Li2SnO2 in P21/m by derived from perturbation theory for the dielectric response (r2SCAN) -> birefringence within the layers 0.326
Sr(ClO2)2 in C2/m by derived from perturbation theory for the dielectric response (r2SCAN) -> birefringence within the layers 0.228
LiC2H in No. 11 by derived from perturbation theory for the dielectric response (r2SCAN) -> birefringence within the layers 0.089